| formula | space group | functional | remark | net moment per formula unit [μB] |
|---|---|---|---|---|
| orthorhombic Y₃Cu₅ | Cmcm | DFT (r2SCAN) | - | 0.00 |
| rhombohedral FeTlO₃ | R3̄ | SCAN | not the ground state | 2.84 |
| monoclinic CaCuSi₂ | P2₁/m | DFT (r2SCAN) | - | 0.00 |
| tetragonal CsPb₂I₅ | I4/mcm | r2SCAN+rVV10 | - | 0.00 |